Simulation summary

PBEsol gives hexagonal Ag5Pt (space group No. 189) a unit cell volume of 97.88 Å³ and a number of atoms in the cell of 6.